Computed values

DD-RSH-CAM with spin-orbit coupling predicts that BeZnO2 [I-42d] has a computed lowest direct band-to-band transition energy minus band gap in DD-RSH-CAM of 0.00 eV.